* Ca4P6O19 (P-1), La on Ca's site, site 2i at 0.19 0.01 0.63: r2SCAN with HSE06 band edges trap level E$_t$ − E$_v$ (3-/2-) 5.18 eV, trap depth E$_c$ − E$_t$ (3-/2-) 2.26 eV
* Ba2TiSnO6 (Fm-3m), Fe on Sn's site: HSE06 (remark: further charges may be stable) trap level E$_t$ − E$_v$ (2+/3+) 0.52 eV, trap depth E$_c$ − E$_t$ (2+/3+) 3.96 eV, trap level E$_t$ − E$_v$ (+/2+) 0.64 eV, trap depth E$_c$ − E$_t$ (+/2+) 3.84 eV, trap level E$_t$ − E$_v$ (0/+) 0.75 eV, trap depth E$_c$ − E$_t$ (0/+) 3.74 eV
* NaTa$_3$O$_8$ (Ibam), point defect N$_{\mathrm{O}}$, 16k position, fractional coordinates 0.19, 0.36, 0.3: r2SCAN with HSE06 band edges (remark: further charges may be stable) trap level E$_t$ − E$_v$ (2+/3+) 1.77 eV, trap depth E$_c$ − E$_t$ (2+/3+) 2.46 eV, trap level E$_t$ − E$_v$ (-/2+) 1.81 eV, trap depth E$_c$ − E$_t$ (-/2+) 2.42 eV
* SnB$_2$O$_3$F$_2$ (P31m), point defect V$_{\mathrm{Sn}}$: r2SCAN+rVV10 with HSE06 band edges (remark: further charges may be stable) trap level E$_t$ − E$_v$ (2-/-) 1.16 eV, trap depth E$_c$ − E$_t$ (2-/-) 4.65 eV
* Pa$_3$Rh$_3$Sb$_4$ (I$\bar{4}$3d), point defect Se$_{\mathrm{Sb}}$: r2SCAN with HSE06 band edges (remark: further charges may be stable) trap level E$_t$ − E$_v$ (0/+) 0.89 eV, trap depth E$_c$ − E$_t$ (0/+) 0.02 eV
* ordered In$_{0.75}$Al$_{0.25}$N (Cm), point defect N$_{\mathrm{Al}}$: DD-RSH-CAM trap level E$_t$ − E$_v$ (+/2+) 1.29 eV, trap depth E$_c$ − E$_t$ (+/2+) 0.24 eV
* ordered Hg$_{0.75}$Zn$_{0.25}$S (P$\bar{4}$3m), point defect H$_{\mathrm{i}}$: DD-RSH-CAM trap level E$_t$ − E$_v$ (0/+) 1.28 eV, trap depth E$_c$ − E$_t$ (0/+) 0.00 eV
* alpha-quartz SiO2 (P3221), C on O's site next to F on O's site: PBE0 (remark: the host may rearrange around C_O–F_O(+3); C_O–F_O(+3) may not be converged; C_O–F_O(+1) has rearranged away from the named sites) trap level E$_t$ − E$_v$ (+/3+) 1.45 eV